gold dichloride (AuCl$_{2}$) (space group Cmce) by HSE06+D3(BJ) => unit cell volume 294.9 Å³, number of formula units Z 4, volume per atom 24.57 Å³
Ti5Nb2NiSi8 (space group Pm) by r2SCAN => unit cell volume 236.2 Å³, number of atoms in the cell 16
Cu3 O5 Sr2 (space group Cmmm) by PBEsol => unit cell volume (20 atoms) 260.3 Å³
B2 Fe2 Mg1 (space group I4/mmm) by PBEsol (remark: not the ground state) => unit cell volume 97.52 Å³, number of atoms in the cell 10, volume per atom 9.752 Å³
Ba2 Hf3 O10 S2 Sr4 (space group I4/mmm) by r2SCAN => unit cell volume 720.7 Å³, number of atoms in the cell 42, volume per atom 17.16 Å³
Al1 Mg1 Nb1 Ru1 (space group F$\bar{4}$3m) by r2SCAN => unit cell volume (Z = 4) 247.6 Å³
As3 In4 N1 (space group R3m) by PET-OMAD-S (machine-learned potential) => unit cell volume (hexagonal axes) 596.1 Å³, number of atoms in the cell 24, volume per atom 24.84 Å³
Pd1 Pt1 Si2 (space group Pmc2$_{1}$) by PBE => unit cell volume 122.2 Å³, number of atoms in the cell 8, volume per atom 15.27 Å³
vanadium(IV) telluride (VTe$_{2}$) (space group C2/m) by r²SCAN+rVV10 => unit cell volume (6 atoms) 155.3 Å³
As2 Au1 Ba6 N1 (space group P2$_{1}$/c) by r²SCAN+rVV10 => unit cell volume (20 atoms) 698.4 Å³
Ga4 S1 Se3 (space group P3m1) by PET-MAD-S 1.6+D3(BJ) (machine-learned potential) => unit cell volume (8 atoms) 188.4 Å³
C1 Mo1 V1 (space group P2$_{1}$/m) by PBEsol => unit cell volume (6 atoms) 68.75 Å³
Cd1 Te4 Zn3 (space group I$\bar{4}$2m) by PET-OMAD-S+D3(BJ) (machine-learned potential) => unit cell volume 453.9 Å³, number of formula units Z 2
As1 O1 Y1 Zn1 (space group R$\bar{3}$m) by r2SCAN => unit cell volume (hexagonal axes) 417.3 Å³, number of formula units Z 6
1T-platinum disulphide by rev-vdW-DF2 => unit cell volume (Z = 1) 54.40 Å³
Mg1 O6 Sn1 Ti1 Zn1 (space group R3) by r2SCAN => unit cell volume (hexagonal axes) 325.8 Å³, number of atoms in the cell 30, volume per atom 10.86 Å³
La2 O4 Pd1 (space group Cmce) by r2SCAN => unit cell volume 422.5 Å³, number of atoms in the cell 28, volume per atom 15.09 Å³
ScNi4In (space group F-43m) by r2SCAN => unit cell volume 320.2 Å³, number of atoms in the cell 24
Ag1 Cu1 O2 Pd1 (space group C2/m) by r2SCAN => unit cell volume (Z = 4) 252.6 Å³
Ga1 In1 N2 (space group R3m) by CHGNet 0.3.0 (machine-learned potential) => unit cell volume (hexagonal axes, 12 atoms) 166.0 Å³
Co3 Cu1 Mo1 Ta1 (space group R3m) by r2SCAN => unit cell volume (hexagonal axes, 18 atoms) 230.8 Å³
Al2 Ca5 S8 (space group P$\bar{4}$) by r2SCAN => unit cell volume (15 atoms) 359.7 Å³
Hf1 N1 Ta2 (space group P4/nmm) by r²SCAN+D3(BJ) => unit cell volume (Z = 2) 119.5 Å³
Ag3 P7 Sn1 (space group P2$_{1}$/m) by r2SCAN => unit cell volume 441.8 Å³, number of atoms in the cell 22, volume per atom 20.08 Å³